Q: What does DFT-r2SCAN give for LaIrPdGe2 in P4/nmm?
A: The spectral extent of optical hyperbolicity is 0.00 eV and the mean ε2 over 800–2500 nm (interband only, no Drude term) is 41.

Task: estimate the DFT-r2SCAN result for the (10-11) surface of ScCrN2 in R-3m (ending in half a plane of Cr over N, from the bulk band edges).
Answer: surface electron affinity 2.79 eV